| crystal | symmetry | functional | lowest optical phonon at the zone centre (negative if imaginary) [cm⁻¹] |
|---|---|---|---|
| LiBe2PbGe | No. 129 | PET-MAD-S 1.6 (machine-learned potential) | 21.91 |